DFT results

When Sr3Nb2VO9 in P-3m1 is calculated with r2SCAN+U shifted to the HSE06 gap, the long-wavelength refractive index is 2.81, the high-frequency dielectric constant is 7.91, the refractive index n (λ = 589 nm) is 1.40, the birefringence in the long-wavelength limit is 0.199, the birefringence at a wavelength of 589 nm is 1.694 and the photon energy at which the direct absorption coefficient reaches 1 μm⁻¹ is 1.48 eV. We ran DFT-LDA on Li2BiSbTe4 in P2/m (remark: doubtful: it includes the strain energy of another functional's geometry) and found that its enthalpy of formation is -0.47 eV per atom. When the V(F) defect in BaHfF6 (barium hexafluorohafnate) in No. 67 (site 16o at 0.19 0.13 0.75) is calculated with HSE06 hybrid DFT (remark: further charges may be stable), the ε(+1/0) − Ev is 8.33 eV, the Ec − ε(+1/0) is 1.19 eV, the ε(0/-1) − Ev is 8.47 eV and the Ec − ε(0/-1) is 1.06 eV. When Ba2WN3 in No. 2 is calculated with r2SCAN meta-GGA, the high-frequency dielectric constant is 6.51, the ε0 − ε∞ is 11.3, the optical index n is 2.55, the Δn is 0.254, the optical reflectivity at photon energies below Eg is 0.191 and the electronic polarizability is 18.3 Å³ per formula unit. When AgRuF6 in No. 163 is calculated with r2SCAN meta-GGA, the shortest Ru–F distance is 1.88 Å and the shortest Ag–F distance is 2.38 Å. We ran r2SCAN meta-GGA on La5Pt2Ge5 in C2/m and found that its Ge 4s orbital occupancy per atom is 1.4, its occupied Ge 4s band centre relative to EF is -8.03 eV, its Ge 4p orbital occupancy per atom is 2.9 and its occupied Ge 4p band centre relative to EF is -1.92 eV. We ran GGA-PBEsol on TiCrIrZn in F-43m (-3% uniaxial strain along [001]) and found that its density of states N(E) averaged over approximately EF ± 0.2 eV is 0.275 states/eV per atom, its average Fermi velocity is 2.183 10⁵ m/s, its spin polarisation of the electronic states near the Fermi level is -66.12 %, its max. atomic spin moment ms is 2.792 μ_B, its magneto-crystalline anisotropy energy per atom (positive values indicate an easy axis) is -0.133 meV per atom and its magnetocrystalline anisotropy constant K (K > 0 for an easy axis) is -1.557 MJ/m³. We ran r2SCAN meta-GGA on Zr3CBi in No. 65 and found that its reflectance at 450 nm is 40 %, its reflectance at 550 nm is 46 %, its reflectance at 633 nm is 48 % and its reflectance at 650 nm is 49 %. We ran r2SCAN meta-GGA on PuOs4P12 in Im-3 and found that its magnetic moment on the plutonium atom is 4.76 μ_B and its magnetic moment on the osmium atom is -0.08 μ_B. When NbMoCu3Al3 in Pmm2 (+2.4% uniaxial strain along [001]) is calculated with PET-OMAD-S (machine-learned potential), the atomic volume is 14.3 Å3/atom. We ran r2SCAN+rVV10 on Sr3Ir in No. 148 and found that its interlayer sliding barrier is 2.62 meV/Å^2 and its interlayer sliding barrier (at the harder gap if there are two) is 2.62 meV/Å^2. We ran GGA-PBEsol on LiBr2 in No. 2 and found that its lowest optical-branch frequency at the BZ center (negative for an imaginary mode) is 35.56 cm-1, its orientationally averaged electronic relative permittivity εr,∞ is 4.289 and its long-wavelength index of refraction (isotropic average) is 2.071. When conduction-band electrons in Na2CuP in No. 63 is calculated with HSE06 + spin-orbit coupling, the S at carrier concentration 1e+18 cm⁻³ and T = 900 K is -587 μV K⁻¹, the S at carrier concentration 1e+19 cm⁻³ and T = 900 K is -392 μV K⁻¹, the S at carrier concentration 1e+20 cm⁻³ and T = 900 K is -216 μV K⁻¹ and the S at carrier concentration 1e+21 cm⁻³ and T = 900 K is -86 μV K⁻¹. When Cu3GaV4O14 in No. 1 is calculated with r2SCAN+U, the saturation magnetic polarisation Js is 0.081 T and the Fermi-level spin polarization is -100 %. We ran r2SCAN meta-GGA on ZrTi4N6 in No. 63 and found that its modulus of rigidity (G) is 168 GPa, its modulus of elasticity in tension is 416 GPa, its negative ratio of transverse to axial strain is 0.24, its theoretical density is 5.48 g/cm^3, its modulus of hydrostatic compression is 260 GPa and its universal anisotropic index is 0.19. When HfTiGe in No. 189 is calculated with r2SCAN meta-GGA, the plasma frequency is 2.73 eV, the vF,rms is 3.40 ×10⁵ m/s, the product of electrical resistivity ρ and carrier mean free path λ is 23.0 ×10⁻¹⁶ Ω m², the ωp,min is 1.76 eV, the maximum plasma energy ħω_p is 4.03 eV and the ρλ along the most favorable axis is 10.4 ×10⁻¹⁶ Ω m². We ran PBEsol+D3 on MgZnSe2 in No. 156 and found that its atomic volume is 23.7 Å3/atom. When MoAsO4 in No. 9 is calculated with r2SCAN+U, the theoretical density is 5.75 g/cm^3 and the decomposition energy (negative if stable) is 112 meV per atom. We ran r2SCAN+rVV10 with HSE06 band edges on Ge (100)/RbN3 (001) and found that its barrier height for holes going from Ge to RbN3 is 3.23 eV and its barrier height for electrons going from RbN3 to Ge is -1.66 eV. When p-type transport in Th2Re2Si2C in No. 12 is calculated with HSE06 + spin-orbit coupling, the (PF/τ)_max (300 K) is 4.9 ×10¹⁰ W/(m K² s), the (PF/τ)_max (600 K) is 8.4 ×10¹⁰ W/(m K² s) and the (PF/τ)_max (900 K) is 8.3 ×10¹⁰ W/(m K² s). We ran r2SCAN meta-GGA on Mn3Pd12Pt in P4/mmm and found that its enthalpy of formation is -0.28 eV per atom. We ran r2SCAN+rVV10 on NbICl3 in Immm and found that its c-axis electron effective mass is 1.9 m_0, its b-axis electron effective mass is 4.7 m_0 and its electron m* (∥ a) is 5.0 m_0. When Ti2NbBi in P4/mmm is calculated with MS-B86bl, the density of states N(E) averaged over approximately EF ± 0.2 eV is 0.801 states/eV per atom and the average Fermi velocity is 3.239 10⁵ m/s. When βII-dilithium manganese silicate (at 600 K) is calculated with r2SCAN+U, the lattice thermal conductivity along the a axis within a single 100 nm grain is 4.8 W/mK, the phonon thermal conductivity in the b direction inside one 100 nm grain is 2.5 W/mK and the lattice thermal conductivity along the c axis within a single 100 nm grain is 3.5 W/mK. When CaMg4Au2 in No. 136 is calculated with r2SCAN meta-GGA, the density of states at the Fermi level is 0.38 per eV per atom. We ran GGA-PBEsol on BaAg2P4 in No. 70 and found that its lattice constant a is 6.729 Å, its b is 8.280 Å, its lattice parameter c is 21.81 Å, its theoretical density is 5.215 g/cm^3 and its mean nearest-neighbour distance is 2.424 Å. We ran r2SCAN meta-GGA on SrPd5Ga2 in No. 71 (+2.4% biaxial strain in the (100) plane) and found that its atomic volume is 18.2 Å3/atom. We ran r2SCANh on ZnMo3O7 in R3 and found that its high-frequency dielectric constant is 7.14, its lowest Γ-point optical vibrational wavenumber is 183 cm-1 and its maximum zone-center phonon frequency with LO-TO splitting is 843 cm-1. We ran r2SCAN+rVV10 on MoO3 (100) covered by Fe (110) and found that its shortest nearest-neighbour distance across the interface is 1.94 Å and its interface dipole Δ is -1.41 eV. We ran r2SCAN+rVV10 on Amm2 BaTiO3(100) on P42/nmc HfO2(001) and found that its work of separation is 1.56 J/m², its shortest nearest-neighbour distance across the interface is 1.92 Å and its interface dipole Δ is -0.71 eV. When C12H20N2O5 in No. 2 is calculated with r2SCAN+rVV10 shifted to the HSE06 gap, the long-wavelength refractive index is 1.82, the high-frequency dielectric constant is 3.33, the refractive index n (λ = 589 nm) is 2.00, the birefringence in the long-wavelength limit is 0.579, the birefringence at a wavelength of 589 nm is 0.872 and the photon energy at which the direct absorption coefficient reaches 1 μm⁻¹ is 2.39 eV. We ran HSE06 hybrid DFT on C12H11Cl2N3Zn in No. 2 and found that its theoretical band gap Eg is 2.01 eV.